NiSr3 (No. 63) was studied in r²SCAN+rVV10, where its Ni 3d orbital occupancy per atom equals 9.2 and its band center ε_3d − E_F of occupied Ni states equals -1.22 eV.
Within r²SCAN+U, MgNb2V2O8 (C2) is found to have a Nb 4d orbital occupancy per atom of 2.6, a band center ε_4d − E_VBM of occupied Nb states of -6.31 eV, a V 3d orbital occupancy per atom of 3.5, a band center ε_3d − E_VBM of occupied V states of -1.26 eV, an O 2p orbital occupancy per atom of 5.0 and a band center ε_2p − E_VBM of occupied O states of -5.16 eV.
Rh4Sn5 (No. 69) was studied in r²SCAN, where its Rh 4d orbital occupancy per atom equals 8.4, its band center ε_4d − E_F of occupied Rh states equals -2.61 eV, its Sn 5s orbital occupancy per atom equals 1.4, its band center ε_5s − E_F of occupied Sn states equals -7.53 eV, its Sn 5p orbital occupancy per atom equals 2.4 and its band center ε_5p − E_F of occupied Sn states equals -3.57 eV.
Within r²SCAN+U+rVV10, Br6K2MnRb (No. 14) is found to have a Rb 4p orbital occupancy per atom of 6.0, a band center ε_4p − E_VBM of occupied Rb states of -9.59 eV, a K 3p orbital occupancy per atom of 6.0, a band center ε_3p − E_VBM of occupied K states of -12.16 eV, a Mn 3d orbital occupancy per atom of 5.1 and a band center ε_3d − E_VBM of occupied Mn states of -3.83 eV.
In3La2Zn (No. 69) was studied in r²SCAN, where its La 5d orbital occupancy per atom equals 2.3, its band center ε_5d − E_F of occupied La states equals -1.74 eV, its La 4f orbital occupancy per atom equals 0.1, its band center ε_4f − E_F of occupied La states equals -1.33 eV, its Zn 3d orbital occupancy per atom equals 9.9 and its band center ε_3d − E_F of occupied Zn states equals -7.40 eV.
Within r²SCAN+U+rVV10, Li2CuPuCl8 (P-1) is found to have a Cu 3d orbital occupancy per atom of 9.3, a band center ε_3d − E_VBM of occupied Cu states of -3.34 eV, a Pu 6d orbital occupancy per atom of 2.2, a Pu 5f orbital occupancy per atom of 4.9, a band center ε_5f − E_VBM of occupied Pu states of -1.08 eV and a Cl 3p orbital occupancy per atom of 5.4.
BaIr2P2 (P3221) was studied in r²SCAN, where its Ba 5p orbital occupancy per atom equals 6.0, its band center ε_5p − E_VBM of occupied Ba states equals -13.01 eV, its Ir 5d orbital occupancy per atom equals 8.0, its band center ε_5d − E_VBM of occupied Ir states equals -3.37 eV, its P 3p orbital occupancy per atom equals 3.7 and its band center ε_3p − E_VBM of occupied P states equals -4.61 eV.
InY2Zn (No. 123) was studied in r²SCAN, where its In 5p orbital occupancy per atom equals 2.4 and its band center ε_5p − E_F of occupied In states equals -2.02 eV.